Simulation summary

formula; symmetry; functional; result
BaLaAu4; #119; r²SCAN; "convex hull distance ΔE_hull 82 meV atom⁻¹; cohesive energy (E_coh) 4.05 eV per atom; N(E_F) 0.54 per eV per atom; γ_bare 7.68 mJ/(mol K²); calculated density 10.92 g/cm³; energy of formation including the spin-orbit interaction -0.775 eV per atom"
YCo9Al2; P4/mbm; r²SCAN; "convex hull distance ΔE_hull 49 meV atom⁻¹; cohesive energy (E_coh) 4.67 eV per atom; N(E_F) 0.96 per eV per atom; γ_bare 27.0 mJ/(mol K²); calculated density 7.35 g/cm³"
La2RhAg; #160; r²SCAN; "convex hull distance ΔE_hull 65 meV atom⁻¹; cohesive energy (E_coh) 4.54 eV per atom; N(E_F) 0.48 per eV per atom; γ_bare 4.56 mJ/(mol K²); calculated density 7.07 g/cm³"
PdNi3Au3In5; P3m1; PBEsol+DMFT; γ 21.24 mJ/(mol K²)
ZrFeAl; Imma; r²SCAN; "convex hull distance ΔE_hull 6 meV atom⁻¹; cohesive energy (E_coh) 5.05 eV per atom; N(E_F) 0.55 per eV per atom; γ_bare 3.87 mJ/(mol K²); calculated density 5.95 g/cm³"
CoPt2Ni; #123; PBEsol+DMFT; γ 49.04 mJ/(mol K²)
ScHf2Co4Si4; #71; r²SCAN; "convex hull distance ΔE_hull 25 meV atom⁻¹; cohesive energy (E_coh) 5.68 eV per atom; N(E_F) 0.45 per eV per atom; γ_bare 11.7 mJ/(mol K²); calculated density 8.19 g/cm³; energy of formation including the spin-orbit interaction -0.742 eV per atom"
Ba2Pt4ZnSb3; #115; r²SCAN; "convex hull distance ΔE_hull 29 meV atom⁻¹; cohesive energy (E_coh) 4.47 eV per atom; N(E_F) 0.44 per eV per atom; γ_bare 10.3 mJ/(mol K²); calculated density 10.53 g/cm³; energy of formation including the spin-orbit interaction -0.842 eV per atom"